Computed values

| Compound | Space group | System | Functional | Calculated energy band gap [eV] | lab value |
|---|---|---|---|---|---|
| AlP0.754As0.246 | F-43m | random alloy | DFT-HSE06 | 2.20 | - |
| ordered Mo0.75W0.25Te2 | Imm2, No. 44 | +1.5% biaxial strain in the (010) plane, other dimensions held | r2SCANh | 1.18 | - |
| KTlBa2Br6 | R3, No. 146 | - | DFT-r2SCAN | 4.70 | - |
| nchwaningite (Mn2SiO3(OH)2·H2O) | - | - | DFT-HSE06 | 4.06 | - |
| Cs6Cd6Te11 | P1, No. 1 | - | DFT-HSE06 | 1.02 | - |
| lithium niobate-type MgTiO3 | - | - | SCAN | 3.79 | MgTiO3 (R-3): band gap 3.7 eV (298 K) |
| PbTa3(PO4)6 | R3 | - | DFT-HSE06 | 1.25 | - |
| Be2Si2AsP3 | C2, No. 5 | - | r2SCAN+rVV10 | 1.23 | - |
| BaCa2Y6O12 | P-6, No. 174 | - | DFT-HSE06 | 4.59 | - |
| ZnAu2Ga | P63/mmc, No. 194 | - | DFT-PBEsol | 0.00 | - |
| Ga7P5As2 | R3m, No. 160 | on the lattice of In7P5As2 | SCAN+rVV10 | 0.00 | - |
| spiroffite-type Co2Te3O8 | - | - | DFT-HSE06 | 4.04 | - |
| SrMgAg | - | (100)-oriented film, about 8 Å thick (on the ordered crystal's own axes) | DFT-HSE06 | 0.00 | - |
| HfAlS | P4/nmm, No. 129 | - | DFT-HSE06 | 0.00 | - |
| GaSiTe | R-3m | - | DFT-HSE06 | 1.17 | - |
| Ni4InSb | Cmcm, No. 63 | - | DFT-HSE06 | 0.00 | - |
| BaTaO3 | Pm-3m, No. 221 | - | DFT-r2SCAN | 0.00 | - |
| In4CrCl7 | C2/m, No. 12 | - | DFT-HSE06 | 0.00 | - |
| SrYCuS3 | Pnma, No. 62 | - | DFT-HSE06 | 2.24 | - |
| HfTi5Rh8In2 | P2/m, No. 10 | - | HISS | 0.00 | - |
| Zn2Sn2AsP3 | C2 | - | GW (G0W0@r2SCAN) | 1.40 | - |
| Ca3MnBr8 | R-3m, No. 166 | - | DFT-HSE06 | 4.76 | - |
| Fr2AgPuBr6 | Fm-3m, No. 225 | - | DFT-HSE06 | 3.17 | - |
| GePtO4 | I41md, No. 109 | - | DFT-HSE06 | 2.80 | - |